Compound	Symmetry	System	Method	Theoretical E_gap [eV]
Ga3BP4	R3m, #160	uniaxial [0001] strain of +2%	evGW@r²SCAN	1.85